First-principles data

compound & symmetry & system & theory & computed minimum direct band gap [eV] \\
\hline
Sn$_{6}$SSe$_{5}$ & C2/m & (010) slab, 12.6 Å thick film & hybrid DFT (HSE06) & 1.162 \\
MgCa$_{5}$Te$_{5}$S & Cm & biaxial ε$_{∥}$ = +1.5%, (100) plane & evGW0@r2SCAN & 3.498 \\